Simulation summary

According to DFT-r2SCAN, Sc4NiIr3 (space group I4/mmm) has an average Bader volume of Sc of 9.8 Å³, an average Bader volume of Ni of 17.6 Å³ and an average Bader volume of Ir of 24.8 Å³.
According to DFT-r2SCAN, Mg₂Ba₂As₂O (space group C2/m, No. 12) has a C11 of 125 GPa, a C12 of 19.8 GPa, a C13 of 31.2 GPa, a C22 of 106 GPa, a C23 of 33.4 GPa and a C33 of 72.7 GPa.
At the DFT-r2SCAN level, VLa₄OSe₆ (space group P6₃mc, No. 186) (at 600 K) shows a lattice heat conductivity of 0.51 W/mK, a lattice contribution to thermal conductivity in the isotopically pure limit of 0.52 W/mK, a lattice thermal conductivity κL for 100 nm grains of 0.49 W/mK, a lattice thermal diffusivity of 0.31 mm²/s, a volumetric heat capacity at constant volume of 1.67 MJ/(m³ K) and a heat-capacity-weighted anharmonic linewidth (% of frequency) of 6.6.
At the r2SCAN with HSE06 band edges level, the F_O defect in MoSr₃O₆ (space group P2₁/c, No. 14) (site 4e at 0.4 0.24 0.06) (remark: further charges may be stable) shows a PL band width W(300 K) for hole capture by the 0 state of 0.66 eV.
According to r2SCAN+rVV10 on a learned potential's paths, Se hopping between interstitial positions in ordered CdTe₀.₈₇₅Se₀.₁₂₅ (space group F-43m, No. 216) (path: the easiest) has an E_mig of 0.42 eV.
At the r2SCAN+rVV10 level, Cs₃H₂Br (space group P-3m1, No. 164) shows an average volume per atom of 36.2 A^3/atom.
At the DFT-r2SCAN level, Rh₅LaSb₂ (space group Immm, No. 71) shows a formation energy per atom of -0.54 eV per atom.
At the DFT-r2SCAN level, SnCuLaS₃ (space group P2₁/m, No. 11) (remark: doubtful: it relaxed to a cell whose proportions differ from the given one's by over 8%) shows an average volume per atom of 24.8 A^3/atom.
At the DFT (LDA) level, CaP3 (space group C2/m) shows a theoretical smallest direct gap of 0.557 eV.
According to Meep, on r2SCAN, Zr3CBi (space group Cmcm) has a dense-line contrast of the mask of 93.8 % and a mask-induced best-focus difference between two pitches of 6.6 nm.
At the r2SCAN with HSE06 band edges level, Mn on Mg's site in Mg3As2 (space group Ia-3) (remark: further charges may be stable) shows a number of unpaired spins in charge state 0 of 5.
According to DFT-r2SCAN, Zn2Ga5Al2 (space group Ima2) has a width of the energy range where the principal components of Re ε differ in sign of 0.00 eV and an absorptive part ε2 of the interband dielectric function averaged from 800 to 2500 nm of 100.
At the DFT-r2SCAN level, Mg3MnN4 (space group Pmn21) shows a one-dimensional rms displacement of Mg atoms at 0 K of 0.053 angstrom, a one-dimensional rms displacement of Mn atoms at 0 K of 0.035 angstrom and a one-dimensional rms displacement of N atoms at 0 K of 0.055 angstrom.
At the r2SCAN + SOC level, Al₂Ca₅P₆ (space group Pbam, No. 55) (remark: The undoped crystal's own electrons and holes change the coefficient by 10 μV/K or more up to 10¹⁹ per cm³ at 900 K, and the second set's often at heavier doping and lower temperature too. Those values hang on the gap, and on giving electrons and holes the same relaxation time. r2SCAN usually makes a gap too narrow. HSE06 gives these bands a gap of 1.19 eV) shows an undoped Seebeck coefficient at 600 K of -72 μV/K and an undoped Seebeck coefficient at 900 K of -21 μV/K.
At the r2SCAN + SOC level, EuSr₄Cl₁₀ (space group I4/mmm, No. 139) shows a total spin magnetisation (μ₀M_spin) of 0.20 T.
According to DFT-r2SCAN, Al₄NiZr (space group Cmcm, No. 63) has an interband ε2 at 0.5 eV of 55, an interband ε2 at 0.75 eV of 52, an interband ε2 at 1 eV of 42, an interband ε2 at 1.25 eV of 33, an interband ε2 at 1.5 eV of 29 and an interband ε2 at 2 eV of 28.